compound	space group	system	functional	remark	formation energy with Fermi level in mid gap [eV]
Ba$_{2}$(BO$_{3}$)Br	P$\bar{3}$m1	$\mathrm{H_{i}}$, defect formation energy minimized over growth conditions	r2SCAN with HSE06 band edges	-	1.38
potassium orthostannate	P$\bar{1}$	$\mathrm{H_{i}}$, defect formation energy minimized over growth conditions	r2SCAN with HSE06 band edges	further charges may be stable	0.08